compound  space group  method  result
monoclinic Mn(SeO<sub>3</sub>)<sub>2</sub>  P2<sub>1</sub>/c, #14  r2SCAN+U  unit cell volume (18 atoms) 251.6 Å³
cubic Sr<sub>7</sub>V<sub>8</sub>O<sub>24</sub>  Pm-3m, #221  r2SCAN  unit cell volume 443.4 Å³; number of formula units Z 1
tetragonal Li<sub>2</sub>BaTe<sub>2</sub>  I4/mmm, #139  r2SCAN+rVV10  unit cell volume (Z = 2) 281.9 Å³
cubic YAu<sub>2</sub>Tl  Fm-3m, #225  LDA  unit cell volume (Z = 4) 325.2 Å³
Hf4N3  R-3m  PBEsol  unit cell volume (hexagonal axes, 21 atoms) 272.6 Å³
tetragonal HfTa<sub>2</sub>N  P4/nmm, #129  MS1  unit cell volume 118.6 Å³; number of atoms in the cell 8
trigonal ordered ZnS<sub>0.5</sub>Se<sub>0.5</sub>  P3m1, #156  PET-OMat-S+D3(BJ) (machine-learned potential)  unit cell volume (12 atoms) 252.3 Å³; volume per atom 21.03 Å³
wurtzite CdTe  -  SevenNet-l3i5 (machine-learned potential)  unit cell volume 145.6 Å³; number of atoms in the cell 4